Calculated properties

Calculations on TiPtAl2 (No. 11) with BEEF-vdW (remark: doubtful: it includes the strain energy of another functional's geometry) yield an enthalpy of formation of -0.65 eV atom⁻¹. With r²SCAN+U+rVV10, we obtain for TmCrCl6 (No. 5) an electron band mass of 4.70 m_0. With DFT-HSE06, we obtain for CsKMgF4 (No. 107) a theoretical band gap of 7.97 eV. Calculations on Hg2Zn2SeTe3 (P-4m2) with BEEF-vdW yield an enthalpy of formation of -0.28 eV atom⁻¹. Calculations on substitutional Ta on the Zr site adjacent to substitutional N on the O site in monoclinic ZrO2 (No. 14) with DFT-HSE06 (remark: N_O–Ta_Zr(+8) may not be converged) yield a total magnetisation (charge state +8) of 0 μ_B. With r²SCAN+U, we obtain for RaYCuFeO5 (No. 99) a ρ of 7.13 g cm⁻³ and a formation energy with SOC of -2.441 eV atom⁻¹. With DFT-r2SCAN, we obtain for ScPt6Al (No. 123) an enthalpy of formation of -0.93 eV atom⁻¹. With DFT-r2SCAN, we obtain for Ti2Fe2CoIrAl2 (P-4m2) an elastic stiffness C11 of 414 GPa, an elastic stiffness C12 of 113 GPa, an elastic stiffness C13 of 124 GPa, an elastic stiffness C33 of 411 GPa, an elastic stiffness C44 of 150 GPa and an elastic stiffness C66 of 142 GPa. With MVS, we obtain for LuGaB2O6 (No. 148) an electron band mass of 0.56 m_0. With r²SCAN+rVV10, we obtain for Zn2Sn2SbP3 (No. 5) (evaluated at temperature T = 300 K) a third-order anharmonic force in classically sampled thermal configurations as a percent of the harmonic force of 18, a percentage contribution of four-phonon processes to the scattering of heat-carrying phonons of 14 and a Wigner coherence term as a percentage of total κL of 0.00. With DFT-r2SCAN, we obtain for Ba2Cu(PO4)2 (No. 12) (evaluated at temperature T = 600 K) a κL of 1.5 W m-1 K-1, an isotopically pure lattice thermal conductivity of 1.5 W m-1 K-1, a κL at 100 nm grain size of 1.3 W m-1 K-1, a lattice thermal diffusivity αL of 0.65 mm²/s, a volumetric specific heat at constant volume of 2.28 MJ/(m³ K) and a heat-capacity-weighted relative anharmonic linewidth (% of phonon frequency) of 5.9. Calculations on SiSe2 (No. 72) with r²SCAN+D3(BJ) (remark: doubtful: it relaxed to a cell whose proportions differ from the given one's by over 8%) yield a min. optical phonon freq. at Γ (imag. as negative) of 51.56 cm-1, an average lattice thermal conductivity at 300 K of 5.871 W m-1 K-1 and an average lattice thermal conductivity of the isotopically pure crystal at 300 K of 6.129 W m-1 K-1.